Computed values

We ran r2SCAN+rVV10 on SrLa3SbSe3 [No. 221] (element: La) and found that its principal EFG component Vzz at La is -9.95 10²¹ V/m², its La quadrupolar asymmetry parameter ηQ is 0.00, its quadrupole coupling constant CQ of ¹³⁹La is 49.54 MHz and its position of the highest-frequency ¹³⁹La NQR line is 10.62 MHz.